First-principles data

Formula; Symmetry; Functional; Remark; Magnetic moment per formula unit [μB]
LaTiO3; P3m1; DFT (LDA); another spin order may be lower; 0.87
MgBeO2; Cmc2_1; DFT-HSE06; -; 0.00
La2Cr2Si2N; C2/m; DFT-r2SCAN; -; 0.00
Tm3ScS6; R-3; DFT-r2SCAN; 4f moments left out; 0.00
NaZnPO4; Cmcm; DFT-r2SCAN; -; 0.00
Ba7O6; I4/mmm; optB86b-vdW; -; 0.00
TlY3Te2; Immm; r2SCAN+rVV10; -; 0.00
BiCl3; P6_3/mmc; r2SCAN+rVV10; -; 0.00
AgNiF3; C2/m; r2SCAN+U; the magnetic order is undecided; 2.0
Nb2Mn3Ge; P6_3/mmc; DFT-HSE06; other calculations of this phase find no net moment; 8.80
LaO(NO3); Amm2; DFT-r2SCAN; -; 0.00
KBa2V3O9; P-3m1; DFT-r2SCAN; -; 0.00
Ba8Bi4H2O; I4/mmm; DFT-HSE06; -; 0.00
K2MgC4; Pn-3m; DFT-r2SCAN; -; 0.00
V3N2; R-3c; DFT-r2SCAN; -; 0.00
LiNiO2; P4/mmm; DFT-PBEsol; -; 0.00
Be2OF2; Cmc2_1; DFT-r2SCAN; -; 0.00
Ca3(BO3)2; R-3c; DFT-r2SCAN; -; 0.00
BaTm2O4; Fd-3m; r2SCAN+rVV10; 4f moments left out; 0.00
Re2FeSn3; Cmmm; DFT (LDA); another spin order may be lower; 2.06
cubic perovskite LaFeO3; -; rVV10+U; another spin order may be lower; 4.97
Ta4SiB; P4/mcc; DFT-r2SCAN; -; 0.00
Na16In4GeTe12; I23; DFT-r2SCAN; -; 0.00
LaFeIrGe2; I-4m2; DFT-r2SCAN; -; 0.00
CsNbBr6; C2/c; r2SCAN+rVV10; -; 0.00
Be2PN3; Cc; DFT-HSE06; -; 0.00
Ta2Nb2Fe; I4/mmm; DFT (LDA); -; 0.39
V13S24; C2/m; DFT-r2SCAN; the magnetic order is undecided; 9.29
Ag5AuSc2Sb4S12; P-1; r2SCAN+rVV10; -; 0.00
SnB4O7; Pmn21; DFT-PBEsol; -; 0.00
wurtzite MnTe; P63mc; DFT-PBEsol; not the ground state; 4.92
MnS2; R-3m; rVV10; other calculations of this phase find no net moment; 2.95